- NaCl (100)/MgH2 (110) junction, lattice match 2: r2SCAN+rVV10 W_sep 0.295 J m-2, d_min (film–substrate) 2.23 Å, interface dipole -0.987 eV
- Cu(001) on BaO(001) (rock salt structure): r2SCAN+rVV10 (remark: this method failed a lab check: a work of adhesion's change between two substrates) W_sep 0.88 J m-2, work of adhesion Wad (at most 2γ_metal) 0.88 J m-2, θc 124 °
- SrF2 (110)/CaS (100) junction: r2SCAN+rVV10 W_sep 0.86 J m-2, d_min (film–substrate) 2.43 Å, interface dipole -1.87 eV
- Sn (101)/LuMg (110) junction: r2SCAN+rVV10 W_sep 2.10 J m-2, d_min (film–substrate) 2.88 Å, contact potential difference Φ(Sn) − Φ(LuMg) 0.406 eV
- interface between Sr (111) and YB-terminated YB2 (11−21): r2SCAN+rVV10 W_sep 1.82 J m-2, work of adhesion Wad (at most 2γ_metal) 0.86 J m-2, θc 0 °, interfacial separation 1.98 Å
- La2O2Te (101)/Ag2GeS3 (100) junction: r2SCAN+rVV10 W_sep 0.83 J m-2, d_min (film–substrate) 2.29 Å, interface dipole -2.44 eV
- P-3m1 HfS2(0001) on P63/mmc MoSe2(0001): r2SCAN+rVV10 W_sep 0.275 J m-2, d_min (film–substrate) 3.42 Å, interface dipole 0.0537 eV
- LaBO3 (011)/ZrSiO4 (110) junction: r2SCAN+rVV10 W_sep 0.51 J m-2, d_min (film–substrate) 2.39 Å, interface dipole -2.02 eV